First-principles data

| formula | space group | method | result |
|---|---|---|---|
| rhombohedral Gd8O5N4H2 | No. 166 | r²SCAN | volume of the conventional unit cell (hexagonal axes, 57 atoms) 829.4 Å³ |
| tetragonal Al4Pt15Np | No. 123 | PBEsol | volume of the unit cell 301.4 Å³; number of formula units Z 1 |
| La2FeAlO6 | R-3 | PET-OMat-S (machine-learned potential) | unit-cell volume (hexagonal axes, Z = 3) 346.1 Å³; volume per atom 11.54 Å³ |
| monoclinic CdZnBe2STe3 | No. 5 | PBEsol | cell volume V 768.6 Å³; number of formula units Z 4 |
| triclinic Sc2Te2S2O13 | No. 2 | r²SCAN | unit-cell volume (38 atoms) 511.5 Å³ |
| rhombohedral AuPd3 | No. 166 | r²SCAN+SOC | volume of the conventional unit cell (hexagonal axes, Z = 3) 186.0 Å³ |
| orthorhombic Mo3Nb2Hf | No. 38 | r²SCAN+SOC | unit cell volume (12 atoms) 206.4 Å³; volume per atom 17.20 Å³ |
| tetragonal GeSiO4 | No. 113 | PBEsol | cell volume V (12 atoms) 103.4 Å³ |